| Formula | Space group | System | Theory | Result |
|---|---|---|---|---|
| Tl7Na2 | P-31m | - | r²SCAN | absorption cross section per unit volume of a small sphere in water from 400 to 700 nm 13 μm²/μm³; absorption cross section per unit volume of a small sphere in water from 700 to 1350 nm 2.4 μm²/μm³ |
| Ta2WGe6 | C222 | - | r²SCAN | mean Bader basin volume V_Bader of Ta 14.5 Å3; mean Bader basin volume V_Bader of W 16.4 Å3; mean Bader basin volume V_Bader of Ge 16.0 Å3 |
| alpha-Si3N4 | P31c | C on N's site | r2SCAN, against HSE06's band edges | donor level below the CBM 4.85 eV; deepest defect transition level, from the nearer of the VBM and CBM 2.72 eV; acceptor charge transition level referenced to the VBM 2.72 eV; classical capture barrier height in the configuration coordinate diagram 2.04 eV; peak position of the acceptor luminescence band 2.59 eV |
| In12ZrLa3 | P4/mmm | - | r²SCAN | reflectivity at 450 nm 65 %; reflectivity at 550 nm 69 %; reflectivity at 633 nm 69 %; reflectivity at 650 nm 69 % |